* C2/c Nb2O5(111) on I-42m Zr3GeO8(001): r2SCAN+rVV10 with HSE06 band edges valence offset (film less substrate) 0.146 eV, conduction offset (film less substrate) -1.46 eV
* copper zinc silicon sulfide (010)/thorium silicate (100) heterointerface: r2SCAN+rVV10 with HSE06 band edges valence offset (film less substrate) 2.87 eV, conduction offset (film less substrate) -1.24 eV
* rubidium hydride (110)/bismuth oxytelluride (103) heterointerface: r2SCAN+rVV10 with HSE06 band edges valence offset (film less substrate) -1.87 eV
* lutetium oxide (110)/gallium antimonide (110) heterointerface: r2SCAN+rVV10 with HSE06 band edges valence offset (film less substrate) -2.61 eV, conduction offset (film less substrate) 2.49 eV
* boron phosphide (100)/lutetium oxide (100) heterointerface: r2SCAN+rVV10 with HSE06 band edges valence offset (film less substrate) 3.45 eV, conduction offset (film less substrate) -0.315 eV
* copper aluminum disulfide (110)/zinc germanium phosphide (110) heterointerface: r2SCAN+rVV10 (remark: not checked against measurements) valence offset (film less substrate) -0.26 eV, conduction offset (film less substrate) 0.59 eV
* HoNiSb(110)/potassium oxide (110) heterointerface: r2SCAN+rVV10 with HSE06 band edges (remark: 4f levels left out) valence offset (film less substrate) 2.65 eV, conduction offset (film less substrate) -0.15 eV
* P-62m CaAgP(0001) on P-3m1 CaZn2As2(0001), fit 2: r2SCAN+rVV10 with HSE06 band edges valence offset (film less substrate) 0.516 eV, conduction offset (film less substrate) -0.556 eV
* RbHoSe2(0001)/scandium disilicate (010) heterointerface: r2SCAN+rVV10 with HSE06 band edges (remark: 4f levels left out) valence offset (film less substrate) 3.68 eV, conduction offset (film less substrate) -0.14 eV
* Pbam PbZrO3(011) on I41/a BaMoO4(101): r2SCAN+rVV10 with HSE06 band edges valence offset (film less substrate) 1.44 eV, conduction offset (film less substrate) -0.55 eV
* indium nitride (10-10)/thulium nitride (100) heterointerface: r2SCAN+rVV10 with HSE06 band edges (remark: 4f levels left out) valence offset (film less substrate) -0.601 eV, conduction offset (film less substrate) -0.852 eV
* Ga2AsP(001) [zincblende (100)]/zinc silicon arsenide (100) heterointerface, lattice match 4: HSE06 hybrid DFT (remark: not checked against measurements) valence offset (film less substrate) -0.05 eV, conduction offset (film less substrate) 0.02 eV
* magnesium telluride (10-10)/magnesium bromide (0001) heterointerface: r2SCAN+rVV10 with HSE06 band edges valence offset (film less substrate) 1.78 eV, conduction offset (film less substrate) -0.57 eV
* cubic cadmium selenide (110)/InGaAs2(100) [zincblende (110)] heterointerface, lattice match 3: r2SCAN+rVV10 (remark: this method missed its lab check) valence offset (film less substrate) -0.94 eV, conduction offset (film less substrate) -0.25 eV
* F-43m SiGe(110) on F-43m CuCl(110): r2SCAN+rVV10 with HSE06 band edges (remark: this method missed its lab check) valence offset (film less substrate) 1.22 eV, conduction offset (film less substrate) -0.14 eV
* InGaN2(110) [wurtzite (10-10)]/BaPdS2(010) heterointerface: r2SCAN+rVV10 with HSE06 band edges valence offset (film less substrate) 0.00 eV, conduction offset (film less substrate) 0.40 eV
* zinc telluride (110)/calcium fluoride (110) heterointerface: r2SCAN+rVV10 with HSE06 band edges valence offset (film less substrate) 5.30 eV, conduction offset (film less substrate) -2.16 eV
* Fm-3m NaH(100) on P-421m BaS3(100), fit 2: r2SCAN+rVV10 with HSE06 band edges valence offset (film less substrate) -0.226 eV, conduction offset (film less substrate) 2.22 eV
* strontium metaantimonate (10-12)/Ba2OTe(001) heterointerface: r2SCAN+rVV10 with HSE06 band edges valence offset (film less substrate) -2.48 eV, conduction offset (film less substrate) -0.0406 eV
* calcium selenide (100)/gold(I) iodide (001) heterointerface: r2SCAN+rVV10 with HSE06 band edges valence offset (film less substrate) 0.21 eV, conduction offset (film less substrate) 0.95 eV
* Cmce Bi2TeO6(110) on Fm-3m BaO(100), fit 2: r2SCAN+rVV10 with HSE06 band edges valence offset (film less substrate) -1.37 eV, conduction offset (film less substrate) -1.63 eV
* potassium lutetium sulfide (0001)/bismuth oxysulfide (021) heterointerface: r2SCAN+rVV10 with HSE06 band edges valence offset (film less substrate) 0.790 eV, conduction offset (film less substrate) 2.74 eV
* scandium(III) sulfide (001)/argon(110) heterointerface: r2SCAN+rVV10 with HSE06 band edges valence offset (film less substrate) 5.63 eV, conduction offset (film less substrate) -2.85 eV
* gallium antimonide (110)/copper aluminum ditelluride (110) heterointerface: r2SCAN+rVV10 with HSE06 band edges valence offset (film less substrate) 0.758 eV, conduction offset (film less substrate) -0.738 eV
* silver aluminum selenide (103)/potassium arsenide (10-10) heterointerface: r2SCAN+rVV10 with HSE06 band edges valence offset (film less substrate) -1.27 eV, conduction offset (film less substrate) 0.313 eV
* cubic copper(I) iodide (100)/magnesium silicon arsenide (001) heterointerface, lattice match 2: r2SCAN+rVV10 with dielectric-dependent hybrid r2SCAN band edges (remark: not checked against measurements) valence offset (film less substrate) 0.54 eV, conduction offset (film less substrate) 1.50 eV
* P63mc CdBr2(0001) on P63/mmc BN(0001): r2SCAN+rVV10 with HSE06 band edges valence offset (film less substrate) -1.05 eV, conduction offset (film less substrate) -2.68 eV
* tantalum pentoxide (110)/magnesium germanium arsenide (101) heterointerface: r2SCAN+rVV10 with HSE06 band edges valence offset (film less substrate) -3.48 eV, conduction offset (film less substrate) -0.31 eV
* I-42d ZnGeP2(110) on P-4m2 Ga2AsP(100) [zincblende (110)]: HSE06 hybrid DFT (remark: not checked against measurements) valence offset (film less substrate) -0.19 eV, conduction offset (film less substrate) -0.09 eV
* cesium azide (112)/hexagonal molybdenum ditelluride (0001) heterointerface: r2SCAN+rVV10 with HSE06 band edges valence offset (film less substrate) -0.750 eV, conduction offset (film less substrate) 3.44 eV
* P42/mmc PtS(101) on Fm-3m SrO(100): r2SCAN+rVV10 with HSE06 band edges valence offset (film less substrate) 1.46 eV, conduction offset (film less substrate) -1.75 eV
* zinc telluride (100)/copper aluminum ditelluride (001) heterointerface, lattice match 3: r2SCAN+rVV10 with dielectric-dependent hybrid r2SCAN band edges (remark: not checked against measurements) valence offset (film less substrate) -0.36 eV, conduction offset (film less substrate) -0.30 eV